DFT results

| Formula | Symmetry | Method | Result |
|---|---|---|---|
| PdCu3O4 | P42/m, No. 84 | r2SCAN | cell volume (Z = 2) 166.7 Å³ |
| Ba5Nb4O15 | P-3m1 | r2SCAN | volume of the conventional unit cell (Z = 1) 345.8 Å³ |
| TaGe2 | P6222 | OFR2 | cell volume V 142.7 Å³; number of formula units Z 3; volume per atom 15.85 Å³ |
| AuSr6N | C2/m, No. 12 | r2SCAN+D3(BJ) | unit-cell volume (16 atoms) 621.9 Å³ |